{"compound": "KCuNbN2", "space_group": "P-4m2", "method": "PBEsol", "volume of the conventional unit cell [Å³]": 83.77, "number of formula units Z": 1}
{"compound": "HgBr2", "space_group": "Pa-3", "method": "r2SCAN+rVV10", "volume of the conventional unit cell [Å³]": 399.8, "number of atoms in the cell": 12}
{"compound": "Pt2Al", "space_group": "Pnma", "method": "PBEsol", "volume of the conventional unit cell [Å³]": 173.2, "number of atoms in the cell": 12, "volume per atom [Å³]": 14.43}
{"compound": "In2SeS", "space_group": "P-3m1", "method": "PBE+D3(BJ)", "volume of the conventional unit cell [Å³]": 223.1, "number of formula units Z": 2}